* SrCa4Mg2 intermetallic (Cmmm): r²SCAN unit-cell volume 548.9 Å³, number of atoms in the cell 14, volume per atom 39.21 Å³
* nickel tin antimonide (Ni3Sn2Sb2) (C2/m): PET-OMAD-S (machine-learned potential) volume of the unit cell (Z = 2) 248.5 Å³
* zirconium telluride (Zr3Te) (P4/mmm): GGA-PBEsol unit-cell volume (4 atoms) 86.66 Å³
* Mg2Cd3STe4 (Cm): HSE cell volume V 644.9 Å³, number of formula units Z 2
* NaFeF4 (P-1): r²SCAN+U unit-cell volume (Z = 3) 237.2 Å³
* Cu4AgSn intermetallic (F-43m): r²SCAN unit-cell volume 340.3 Å³, number of atoms in the cell 24
* Zr3Ni4Ge2Si2 (Immm): HSE volume of the unit cell 317.7 Å³, number of atoms in the cell 22
* hafnium tungsten oxide (HfWO5) (I4mm): GGA-PBE cell volume V (Z = 2) 267.4 Å³